{"compound": "AgGaSe2 (silver gallium selenide)", "space_group": "No. 166", "method": "optB88-vdW", "unit cell volume (hexagonal axes, 12 atoms) [Å³]": 295.2, "volume per atom [Å³]": 24.60}
{"compound": "Pd3AgSn2Sb6", "space_group": "R-3", "method": "MACE-MPA-0 (machine-learned potential)", "unit-cell volume (hexagonal axes, 36 atoms) [Å³]": 880.5}